First-principles data

HSE run on K2Ni3C14Te4 (space group P6/m) finished: computed electronic band gap = 0.00 eV
HSE run on ordered In1.5Ga0.5O3 (space group Ia-3) finished: computed electronic band gap = 2.75 eV
HSEsol run on ordered Al0.5In2.5Zr2 (space group P4/mmm) finished: computed electronic band gap = 0.00 eV
revPBE0 run on Rb2KNb3O9 (rubidium potassium niobium oxide) (space group P3m1), 3 GPa finished: computed electronic band gap = 4.66 eV